r2SCAN with HSE06 band edges predicts that Re on W's site in ZnWN2 (P63/mmc) (in equilibrium with the phases into which the crystal would decompose) (remark: further charges may be stable) has a formation energy with Fermi level at valence band top (charge +1) of 1.83 eV and a formation energy with Fermi level at valence band top (charge 0) of 2.78 eV.